Crystal, Space group, System, Method, Result
ordered Mg0.25Hg0.5Cd0.25S, I-42m, -, r2SCAN+rVV10 shifted to the HSE06 gap, calculated onset above band gap 0.03 eV; onset of direct absorption at 10 per μm 2.95 eV; direct absorption at 589 nm 5.0 per μm; efficiency of an ideal solar cell 0.5 μm thick by direct absorption 27.0 %
ordered Sr0.25Ca0.75HfO3, Pm, "Al(Hf) center, site 2c at 0.99 0.25 0.46", DFT-HSE06, transition level above valence band (+2/+1) 0.96 eV; transition level below conduction band (+2/+1) 5.11 eV; transition level above valence band (+1/-1) 1.24 eV; transition level below conduction band (+1/-1) 4.83 eV